First-principles data

* L10 MnPt (110) on a trigonal Se (10$\bar{1}$0) substrate: r2SCAN+rVV10 smallest cross-interface atomic separation 2.38 angstrom, interface dipole -0.26 eV
* P63/mmc V2AlC(10-10) on Fm-3m SrS(100): r2SCAN+rVV10 smallest cross-interface atomic separation 2.45 angstrom, interface dipole 2.05 eV
* fcc Pt (100) on a monoclinic Ga$_4$GeO$_8$ (20$\bar{1}$) substrate: r2SCAN+rVV10 smallest cross-interface atomic separation 2.16 angstrom, interface dipole 0.10 eV
* I41md NbAs(001) on I4/m Hf5Te4(110): r2SCAN+rVV10 smallest cross-interface atomic separation 2.67 angstrom
* cubic BaNbO$_3$ (100) on a cubic SiC$_2$N$_4$ (100) substrate: r2SCAN+rVV10 smallest cross-interface atomic separation 2.07 angstrom
* hexagonal AlB$_2$ (0001) on a pyrochlore La$_2$Zr$_2$O$_7$ (110) substrate: r2SCAN+rVV10 smallest cross-interface atomic separation 1.76 angstrom, interface dipole 1.42 eV
* P63/mmc Co(0001) on P63/mmc MoTe2(0001): r2SCAN+rVV10 smallest cross-interface atomic separation 2.51 angstrom, interface dipole 0.916 eV
* F-43m NbRuSb(110) on Pn-3m Cu2O(110): r2SCAN+rVV10 smallest cross-interface atomic separation 2.08 angstrom
* cubic HfRu (110) on a cubic CdF$_2$ (110) substrate, lattice match 3: r2SCAN+rVV10 smallest cross-interface atomic separation 2.06 angstrom, interface dipole 0.781 eV
* trigonal Ta$_2$C (10$\bar{1}$0) on a tetragonal NbP (001) substrate: r2SCAN+rVV10 smallest cross-interface atomic separation 2.08 angstrom
* P4/mmm SrNb4O6(001) on R3m InSe(0001): r2SCAN+rVV10 smallest cross-interface atomic separation 3.00 angstrom, interface dipole -2.48 eV
* hexagonal Cr$_2$AlC (10$\bar{1}$0) on a cubic AlAs (110) substrate: r2SCAN+rVV10 smallest cross-interface atomic separation 2.47 angstrom, interface dipole 0.11 eV
* P42/n Zr3Si(100) on R-3m RbLaO2(10-14): r2SCAN+rVV10 smallest cross-interface atomic separation 2.09 angstrom, interface dipole 3.31 eV
* cubic Sr$_3$SnO (110) on a cubic LaAlO$_3$ (110) substrate: r2SCAN+rVV10 smallest cross-interface atomic separation 2.45 angstrom, interface dipole -1.06 eV
* orthorhombic Pd$_3$B (010) on a ferroelectric orthorhombic HfO$_2$ (210) substrate: r2SCAN+rVV10 smallest cross-interface atomic separation 2.17 angstrom, interface dipole 0.04 eV
* hexagonal Re (10$\bar{1}$1) on a hexagonal AlN (10$\bar{1}$0) substrate, lattice match 2: r2SCAN+rVV10 smallest cross-interface atomic separation 2.00 angstrom, interface dipole 1.33 eV
* hexagonal Ru (0001) on a cubic Mg$_2$Ge (111) substrate: r2SCAN+rVV10 smallest cross-interface atomic separation 2.68 angstrom, interface dipole 2.49 eV
* cubic ZrN (100) on an orthorhombic AlTaO$_4$ (010) substrate: r2SCAN+rVV10 smallest cross-interface atomic separation 2.09 angstrom, interface dipole -0.86 eV
* cubic LuPd (100) on a scheelite-type ZrGeO$_4$ (001) substrate: r2SCAN+rVV10 smallest cross-interface atomic separation 2.15 angstrom, interface dipole 0.00 eV
* tetragonal WSi$_2$ (001) on a cubic BaSnO$_3$ (100) substrate: r2SCAN+rVV10 smallest cross-interface atomic separation 1.65 angstrom, interface dipole 0.86 eV
* R-3m Pt3Te4(0001) on Pnma Sr2Sn(101): r2SCAN+rVV10 smallest cross-interface atomic separation 2.95 angstrom, interface dipole 1.84 eV
* fcc Al (110) on a cubic ZnS (110) substrate: r2SCAN+rVV10 smallest cross-interface atomic separation 2.31 angstrom, interface dipole -0.39 eV
* P63/mmc Zr(0001) on Fm-3m Li2O(111), fit 2: r2SCAN+rVV10 smallest cross-interface atomic separation 2.00 angstrom, interface dipole 2.28 eV
* B2 YAg (100) on a cubic GaAs (100) substrate: r2SCAN+rVV10 smallest cross-interface atomic separation 2.72 angstrom, interface dipole -2.03 eV